Crystal, Space group, System, Functional, Remark, Electron band mass [mₑ]
K₂TeBr₄, I4/mmm, -, DFT (r2SCAN), -, 0.61
LiCmMo2O8, I-4, -, DFT (r2SCAN), -, 2.50
In₂ClF, P2₁/m, -, r2SCAN+rVV10, -, 0.33
ZnInF₄, P1, -, DFT (r2SCAN), -, 0.94
BaLaCuCmO₅, Cmmm, -, DFT (r2SCAN), -, 7.70
C₁₀H₁₅N₃O₈, P1, at 4 GPa, rVV10, doubtful, 5.40
Be₃Zn₃Se₅Te, P3m1, -, DFT (r2SCAN), -, 0.19
C5FeO5, C2/c, at 0.5 GPa, DFT-LDA, -, 4.67
C₁₁H₁₀BF₂IN₂, P1̄, -, r2SCAN+rVV10, -, 12.00
Sr3Cu2Fe2O5Se2, I4/mmm, -, DFT (r2SCAN), -, 21.00
AgFe₂Br₈, C2/m, -, r2SCAN+U+rVV10, -, 8.10
Cu₂NiZrO₄, P2/m, -, vdW-DF-cx, doubtful, 1.56
K2TlNpO5, Immm, -, DFT (r2SCAN), -, 26.00
Ca₂CeHfP₄, P2/m, -, DFT (r2SCAN), -, 0.32
NaCuC2, P4/mmm, -, DFT (r2SCAN), -, 0.34
K₂BeSnF₆, P1, -, DFT (r2SCAN), -, 1.70
Ag₂AsOF₅, Imm2, -, PBEsol+D3, -, 0.54
RbCO₂N₄, P1̄, -, DFT (r2SCAN), or more, 50.00
Sm₂Si₂O₇, P2₁/c, -, DFT (r2SCAN), -, 2.20
Ba₄TeSe₂S, Imma, -, r2SCAN+rVV10, -, 0.45
AmIF, P4/nmm, -, r2SCAN+rVV10, -, 0.75
C₃₆H₃₀Te₆, P1̄, -, DFT-LDA, doubtful, 2.86
Cu2HgSiS2TeSe, P1, -4.5% biaxial strain in the (001) plane, DFT (r2SCAN), -, 0.14
RbSnClF₂, Cm, -, r2SCAN+rVV10, -, 0.74
C₁₈H₄₈GeSi₄, R3, -, r2SCAN+rVV10, -, 1.00
C₁₀H₁₄N₂O₄, P1̄, -, r2SCAN+rVV10, -, 2.10
Cs3PtO2, Pnnm, -, r2SCAN+rVV10, -, 6.80
K₂MoCl₆, C2/m, -, r2SCAN+U+rVV10, -, 5.30
Mg₉Si₅, R32, -, DFT (r2SCAN), -, 0.37
SrCa₂In₂As₄, P1, P1 ordering, DFT (r2SCAN), -, 0.32
MgSnP₁₄, Pnma, -, DFT (r2SCAN), -, 1.10
CSe₂, P4₂/mnm, +1.5% [110]/[001] shear strain, HSEsol, -, 1.20